We ran HSE on KNaBeBr4 [P21/m] and found that its calculated least direct gap is 5.61 eV and its calculated band gap with spin-orbit coupling is 5.53 eV.

We ran HSE on Ti2RhIrSb2 [No. 6] and found that its calculated least direct gap is 1.59 eV, its calculated band gap with spin-orbit coupling is 1.52 eV and its calculated least direct gap with spin-orbit coupling is 1.52 eV.